Computed values

Crystal & Symmetry & Theory & Constant-volume specific heat (Cv, 298 K) [kJ/(kg K)] \\
\hline
BiCaLaO$_{6}$Sr & Pc, monoclinic & DFT (r2SCAN) & 0.363 \\
NaLuS$_{2}$ (sodium lutetium sulfide) & R$\bar{3}$m, rhombohedral & DFT (r2SCAN) & 0.354 \\
CuFeLaO$_{6}$ & P1, triclinic & r2SCAN+U & 0.498 \\
Mn2VO5 & C2/c & r2SCAN+U & 0.629 \\
PO$_{2}$F (phosphenic fluoride) & P2$_{1}$2$_{1}$2$_{1}$, orthorhombic & r2SCAN+rVV10 & 0.770 \\
Zn2GeSiN4 & P21 & DFT (r2SCAN) & 0.463 \\
Al$_{6}$Ge$_{5}$ & R$\bar{3}$c, rhombohedral & DFT (r2SCAN) & 0.475 \\
RbMnSb & P4/nmm & r2SCAN+rVV10 & 0.278 \\
HgLiPS$_{4}$ & I$\bar{4}$, tetragonal & DFT (r2SCAN) & 0.408 \\
Fr$_{2}$NaCmBr$_{6}$ & Fm$\bar{3}$m, cubic & r2SCAN+rVV10 & 0.205 \\
CuF$_{6}$Ni & R$\bar{3}$, rhombohedral & r2SCAN+U & 0.691 \\
TlVO$_{2}$(SO$_{4}$)·3H$_{2}$O & P2$_{1}$, monoclinic & DFT (r2SCAN) & 0.585 \\
Au$_{2}$Cs$_{2}$Te$_{4}$Ti & C222, orthorhombic & r2SCAN+rVV10 & 0.179 \\
SbSe$_{3}$Y & P2$_{1}$/m, monoclinic & r2SCAN+rVV10 & 0.269 \\
LaUO2Cl2 & P4mm & r2SCAN+U & 0.279 \\
CaSc$_{2}$O$_{4}$ (calcium scandate) & Cmcm, orthorhombic & DFT (r2SCAN) & 0.702 \\
CoAl$_{2}$O$_{4}$ (cobalt aluminate) & Fd$\bar{3}$m, cubic & r2SCAN+U & 0.668 \\
I$_{2}$OTa & C2/m, monoclinic & r2SCAN+rVV10 & 0.201 \\
B$_{6}$O$_{18}$Sr$_{7}$Zr & R$\bar{3}$, rhombohedral & DFT (r2SCAN) & 0.519 \\